Formula; Space group; Method; Result
Rb2Sn2O3; C2/m; DFT-PBE; cell volume V (28 atoms) 689.4 Å³
Sr2HfTiO6; P4/mmm; LDA+U; "unit cell volume 125.0 Å³; number of formula units Z 1; volume per atom 12.50 Å³"
BaAl2HfO6; P4/mmm; PET-OMat-S (machine-learned potential); "volume of the conventional unit cell 107.1 Å³; number of formula units Z 1"
AuIrSe4; P2/m; DFT (r2SCAN); "volume of the conventional unit cell 132.7 Å³; number of atoms in the cell 6; volume per atom 22.12 Å³"
YTi15S32; R-3m; r²SCANh; conventional cell volume (hexagonal axes, 144 atoms) 2897 Å³
LiBa2Sr2Bi3O12; Fmmm; DFT-PBEsol; "unit cell volume (Z = 4) 1187 Å³; volume per atom 14.84 Å³"
MgZn2O3; Cmc21; DFT-PBE; "unit-cell volume 295.7 Å³; number of atoms in the cell 24"
CaCuBr6; R-3; DFT-PBEsol; "unit cell volume (hexagonal axes) 639.7 Å³; number of atoms in the cell 24; volume per atom 26.65 Å³"